Simulation summary

Crystal; Space group; Theory; Elastic constant (C44) [GPa]; Elastic constant (C55) [GPa]; Elastic constant (C66) [GPa]
orthorhombic NdCo2Al8; #55; r2SCAN meta-GGA; 91.4; 86.3; 74.7